Calculated properties

Q: What does r²SCAN+rVV10 give for Ca5BiP2 [I4/mcm]?
A: The elastic stiffness constant C11 is 91.9 GPa, the elastic stiffness constant C12 is 26.0 GPa, the elastic stiffness constant C13 is 21.2 GPa, the elastic stiffness constant C33 is 77.7 GPa, the elastic stiffness constant C44 is 32.4 GPa and the elastic stiffness constant C66 is 42.6 GPa.

Q: What does DFT-r2SCAN give for Y8NiAg2 [C2/m]?
A: The elastic stiffness constant C44 is 29.3 GPa, the elastic stiffness constant C55 is 13.6 GPa, the elastic stiffness constant C66 is 30.4 GPa, the elastic stiffness constant C15 is -2.6 GPa, the elastic stiffness constant C25 is 2.2 GPa and the elastic stiffness constant C35 is -5.9 GPa.

Task: estimate the r²SCAN+rVV10 result for C15H16O4S [P-1].
Answer: elastic stiffness constant C44 5.0 GPa, elastic stiffness constant C55 6.6 GPa, elastic stiffness constant C66 5.2 GPa, elastic stiffness constant C14 0.2 GPa, elastic stiffness constant C15 -1.7 GPa and elastic stiffness constant C16 -2.0 GPa

Task: estimate the DFT-r2SCAN result for Nb2O2(Se2O5)(SeO3)2 [Pc].
Answer: elastic stiffness constant C44 23.9 GPa, elastic stiffness constant C55 26.1 GPa, elastic stiffness constant C66 14.3 GPa, elastic stiffness constant C15 14.9 GPa, elastic stiffness constant C25 -6.1 GPa and elastic stiffness constant C35 -21.5 GPa

Q: What does r²SCAN+rVV10 give for C2H2Cl2Cu2N3 [Pnna]?
A: The elastic stiffness constant C11 is 50.1 GPa, the elastic stiffness constant C12 is 23.4 GPa, the elastic stiffness constant C13 is 25.2 GPa, the elastic stiffness constant C22 is 51.7 GPa, the elastic stiffness constant C23 is 24.2 GPa and the elastic stiffness constant C33 is 68.5 GPa.

Q: What does DFT-r2SCAN give for Ca8MgPd2 [C2/m] (remark: elastically unstable)?
A: The elastic stiffness constant C11 is 42.4 GPa, the elastic stiffness constant C12 is 14.3 GPa, the elastic stiffness constant C13 is 22.6 GPa, the elastic stiffness constant C22 is 48.4 GPa, the elastic stiffness constant C23 is 16.5 GPa and the elastic stiffness constant C33 is 40.2 GPa.

Task: estimate the DFT-r2SCAN result for UFe8Al4 [I4/mmm].
Answer: elastic stiffness constant C11 255 GPa, elastic stiffness constant C12 40.7 GPa, elastic stiffness constant C13 69.1 GPa, elastic stiffness constant C33 247 GPa, elastic stiffness constant C44 56.3 GPa and elastic stiffness constant C66 34.7 GPa

Task: estimate the DFT-r2SCAN result for ScHf3Si4 [Pm].
Answer: elastic stiffness constant C44 143 GPa, elastic stiffness constant C55 91.7 GPa, elastic stiffness constant C66 73.6 GPa, elastic stiffness constant C15 2.1 GPa, elastic stiffness constant C25 1.3 GPa and elastic stiffness constant C35 3.3 GPa

Task: estimate the DFT-r2SCAN result for BiHfSbO6 [P-31c].
Answer: elastic stiffness constant C11 280 GPa, elastic stiffness constant C12 133 GPa, elastic stiffness constant C13 98.8 GPa, elastic stiffness constant C33 154 GPa, elastic stiffness constant C44 71.3 GPa and elastic stiffness constant C15 18.1 GPa

Q: What does DFT-r2SCAN give for Nb3Mo3AlSn [R3]?
A: The elastic stiffness constant C11 is 319 GPa, the elastic stiffness constant C12 is 132 GPa, the elastic stiffness constant C13 is 145 GPa, the elastic stiffness constant C33 is 309 GPa, the elastic stiffness constant C44 is 108 GPa and the elastic stiffness constant C14 is 22.6 GPa.

Q: What does DFT-r2SCAN give for LaRh2P [Cmcm]?
A: The elastic stiffness constant C44 is 57.6 GPa, the elastic stiffness constant C55 is 90.4 GPa and the elastic stiffness constant C66 is 47.1 GPa.

Q: What does r²SCAN+U give for beta-BaV2(P2O7)2?
A: The elastic stiffness constant C44 is 38.4 GPa, the elastic stiffness constant C55 is 35.3 GPa, the elastic stiffness constant C66 is 42.5 GPa, the elastic stiffness constant C14 is 1.8 GPa, the elastic stiffness constant C15 is 9.4 GPa and the elastic stiffness constant C16 is 7.9 GPa.

Task: estimate the DFT-r2SCAN result for beta-Li3PO4 [Pmn21].
Answer: elastic stiffness constant C11 134 GPa, elastic stiffness constant C12 57.5 GPa, elastic stiffness constant C13 44.3 GPa, elastic stiffness constant C22 139 GPa, elastic stiffness constant C23 37.0 GPa and elastic stiffness constant C33 145 GPa

Q: What does DFT-r2SCAN give for Hf3TiAs2P2 [P3m1]?
A: The elastic stiffness constant C11 is 219 GPa, the elastic stiffness constant C12 is 91.7 GPa, the elastic stiffness constant C13 is 99.9 GPa, the elastic stiffness constant C33 is 253 GPa, the elastic stiffness constant C44 is 131 GPa and the elastic stiffness constant C14 is 4.3 GPa.

Q: What does DFT-r2SCAN give for Ti2Rh3Sn2 [R3m]?
A: The elastic stiffness constant C11 is 229 GPa, the elastic stiffness constant C12 is 174 GPa, the elastic stiffness constant C13 is 121 GPa, the elastic stiffness constant C33 is 257 GPa, the elastic stiffness constant C44 is 42.6 GPa and the elastic stiffness constant C14 is -32.3 GPa.

Q: What does DFT-r2SCAN give for Ti3Pt4Bi4 [I-42m]?
A: The elastic stiffness constant C11 is 158 GPa, the elastic stiffness constant C12 is 99.2 GPa, the elastic stiffness constant C13 is 95.5 GPa, the elastic stiffness constant C33 is 151 GPa, the elastic stiffness constant C44 is 44.6 GPa and the elastic stiffness constant C66 is 52.3 GPa.

Q: What does DFT-r2SCAN give for Sr3Au2Sn2 [C2/m]?
A: The elastic stiffness constant C46 is 1.9 GPa.

Task: estimate the DFT-r2SCAN result for Ti6CoGa2 [P-62m].
Answer: elastic stiffness constant C11 217 GPa, elastic stiffness constant C12 97.1 GPa, elastic stiffness constant C13 83.2 GPa, elastic stiffness constant C33 189 GPa and elastic stiffness constant C44 73.6 GPa

Q: What does DFT-r2SCAN give for PdB2O4 [I-42d]?
A: The elastic stiffness constant C11 is 421 GPa, the elastic stiffness constant C12 is 108 GPa, the elastic stiffness constant C13 is 108 GPa, the elastic stiffness constant C33 is 363 GPa, the elastic stiffness constant C44 is 112 GPa and the elastic stiffness constant C66 is 87.8 GPa.

Task: estimate the DFT-r2SCAN result for Sr3Au4Sn7 [C2/m].
Answer: elastic stiffness constant C46 1.6 GPa

Q: What does DFT-r2SCAN give for Hf5Se4 [I4/m]?
A: The elastic stiffness constant C16 is 7.2 GPa.

Q: What does DFT-r2SCAN give for CuZnF5 [C2/c]?
A: The elastic stiffness constant C44 is 12.4 GPa, the elastic stiffness constant C55 is 58.5 GPa, the elastic stiffness constant C66 is 16.4 GPa, the elastic stiffness constant C15 is 42.3 GPa, the elastic stiffness constant C25 is -12.6 GPa and the elastic stiffness constant C35 is -16.1 GPa.

Task: estimate the DFT-r2SCAN result for NiZrSe2 [P2/m].
Answer: elastic stiffness constant C44 50.6 GPa, elastic stiffness constant C55 29.8 GPa, elastic stiffness constant C66 42.5 GPa, elastic stiffness constant C15 3.2 GPa, elastic stiffness constant C25 13.2 GPa and elastic stiffness constant C35 -11.4 GPa

Task: estimate the DFT-r2SCAN result for Na2MgSiO4 [Pc].
Answer: elastic stiffness constant C46 0.1 GPa

Q: What does r²SCAN+rVV10 give for C12H15NO4 [P-1]?
A: The elastic stiffness constant C11 is 17.5 GPa, the elastic stiffness constant C12 is 3.7 GPa, the elastic stiffness constant C13 is 4.7 GPa, the elastic stiffness constant C22 is 25.9 GPa, the elastic stiffness constant C23 is 8.8 GPa and the elastic stiffness constant C33 is 26.7 GPa.

Q: What does r²SCAN+rVV10 give for In2ZrSe3 [P21/m]?
A: The elastic stiffness constant C11 is 33.8 GPa, the elastic stiffness constant C12 is 9.9 GPa, the elastic stiffness constant C13 is 20.3 GPa, the elastic stiffness constant C22 is 71.2 GPa, the elastic stiffness constant C23 is 12.8 GPa and the elastic stiffness constant C33 is 34.7 GPa.

Q: What does DFT-r2SCAN give for MnSc2HfS6 [R3]?
A: The elastic stiffness constant C11 is 130 GPa, the elastic stiffness constant C12 is 62.6 GPa, the elastic stiffness constant C13 is 58.8 GPa, the elastic stiffness constant C33 is 134 GPa, the elastic stiffness constant C44 is 39.7 GPa and the elastic stiffness constant C14 is -1.9 GPa.

Task: estimate the r²SCAN+rVV10 result for La4BiTe2Se [P2/m].
Answer: elastic stiffness constant C44 52.2 GPa, elastic stiffness constant C55 51.9 GPa, elastic stiffness constant C66 34.5 GPa, elastic stiffness constant C15 -24.2 GPa, elastic stiffness constant C25 24.9 GPa and elastic stiffness constant C35 -0.1 GPa

Task: estimate the DFT-r2SCAN result for Na3VOS3 [Cmc21].
Answer: elastic stiffness constant C44 12.3 GPa, elastic stiffness constant C55 15.0 GPa and elastic stiffness constant C66 8.8 GPa

Q: What does r²SCAN+U give for Sr3NbV2O9 [P2]?
A: The elastic stiffness constant C44 is 106 GPa, the elastic stiffness constant C55 is 105 GPa, the elastic stiffness constant C66 is 109 GPa, the elastic stiffness constant C15 is -1.5 GPa, the elastic stiffness constant C25 is 1.2 GPa and the elastic stiffness constant C35 is -4.5 GPa.

Task: estimate the DFT-r2SCAN result for TaPd6Sn [P4/mmm].
Answer: elastic stiffness constant C11 272 GPa, elastic stiffness constant C12 152 GPa, elastic stiffness constant C13 146 GPa, elastic stiffness constant C33 256 GPa, elastic stiffness constant C44 80.3 GPa and elastic stiffness constant C66 104 GPa

Task: estimate the DFT-r2SCAN result for LaNi9In2 [P4/mbm].
Answer: elastic stiffness constant C11 247 GPa, elastic stiffness constant C12 101 GPa, elastic stiffness constant C13 103 GPa, elastic stiffness constant C33 216 GPa, elastic stiffness constant C44 55.3 GPa and elastic stiffness constant C66 82.4 GPa